First-principles data

Within MACE-MPA-0 (machine-learned potential), LaTi$_2$PdAu in I4mm is found to have a lowest zone-center optical phonon frequency (negative if imaginary) of 68.20 cm⁻¹. Within MACE-MPA-0 (machine-learned potential), MoCr$_7$ in I4/mmm is found to have a lowest zone-center optical phonon frequency (negative if imaginary) of 156.0 cm⁻¹. Within MACE-MPA-0+D3(BJ) (machine-learned potential), Sc$_3$SbSe$_2$Te$_4$ in Pm is found to have a lowest zone-center optical phonon frequency (negative if imaginary) of 52.11 cm⁻¹. Hf$_5$ZrO$_6$ in P$\bar{6}$ (+1.5% shear strain between [1-100] and [0001]) was studied in r²SCAN, where its lowest zone-center optical phonon frequency (negative if imaginary) equals 129.7 cm⁻¹.